## KSe (space group P$\bar{6}$m2, #187)
r²SCAN results
volume of the unit cell (4 atoms): 139.1 Å³
volume per atom: 34.77 Å³